{"formula": "In2Zn5S8", "sg": "I-4m2", "xc": "r²SCAN", "density [g/cm³]": 4.17, "E_compound − E_competing phases [meV/atom]": 27, "cohesive energy per atom [eV per atom]": 3.25}